r2SCAN+rVV10 run on Pd5ZnSe (space group #123) finished: calculated density = 10.40 g/cm^3, formation energy with respect to competing phases = -13 meV per atom, cohesive energy per atom = 4.14 eV per atom, D(EF) = 0.24 per eV per atom
DFT-r2SCAN run on NaV3(BO3)2(CO3)2 (space group #2) finished: net magnetic moment μ = 0.30 μB/atom